Simulation summary

With r2SCAN meta-GGA, we obtain for K3VO4 (I-42m) an E_hull of 71 meV/atom, a cohesive energy of the solid of 4.62 eV per atom and a ρ of 2.40 g/cm3.